{"formula": "I4KLi2Rb", "sg": "Amm2, no. 38", "xc": "rSCAN", "volume [Å³ per atom]": 39}
{"formula": "AgCuZnSnSe4", "sg": "C2", "case": "I-4 order", "xc": "DFT (r2SCAN)", "volume [Å³ per atom]": 25}
{"formula": "AuBaCaP", "sg": "F-43m, no. 216", "xc": "TM", "volume [Å³ per atom]": 26}
{"formula": "Mn6O12Sb", "sg": "R-3, no. 148", "xc": "r2SCAN+U", "volume [Å³ per atom]": 11}
{"formula": "Cr4PuS8", "sg": "R-3m, no. 166", "xc": "DFT (r2SCAN)", "volume [Å³ per atom]": 20}
{"formula": "Al2Ga2LaSc", "sg": "P-3m1, no. 164", "xc": "DFT (r2SCAN)", "volume [Å³ per atom]": 21}
{"formula": "Bi3La6SbTe2", "sg": "C2/m, no. 12", "xc": "r2SCAN+rVV10", "volume [Å³ per atom]": 35}
{"formula": "C14H18N4O2", "sg": "P-1, no. 2", "xc": "r2SCAN+rVV10", "volume [Å³ per atom]": 9}
{"formula": "AgCo(SO4)2", "sg": "P-1", "xc": "r2SCAN+U", "volume [Å³ per atom]": 12}
{"formula": "AlBNAs", "sg": "R3m", "xc": "DFT (r2SCAN)", "volume [Å³ per atom]": 12}
{"formula": "LiTlTe", "sg": "P4/nmm", "xc": "HSE06+D3", "volume [Å³ per atom]": 26}
{"formula": "CdN2Si", "sg": "I-42d, no. 122", "xc": "PET-OMAD-S (machine-learned potential)", "volume [Å³ per atom]": 12}
{"formula": "AgAu2Zn", "sg": "P4/mmm, no. 123", "xc": "AM05", "volume [Å³ per atom]": 16}
{"formula": "Nb6PtTi2", "sg": "C2/m, no. 12", "xc": "DFT (r2SCAN)", "volume [Å³ per atom]": 17}
{"formula": "Al3MoTi4", "sg": "I4/mmm, no. 139", "xc": "PET-OMat-S (machine-learned potential)", "volume [Å³ per atom]": 16}
{"formula": "Hg2SeTe3Zn2", "sg": "P3m1, no. 156", "case": "-1.6% (10-10) biaxial strain", "xc": "DFT-PBEsol", "volume [Å³ per atom]": 29}